rVV10 run on Mo₂SSeTe₂ (R3m) finished: volume of the unit cell (hexagonal axes, 18 atoms) = 411.5 Å³, volume per atom = 22.86 Å³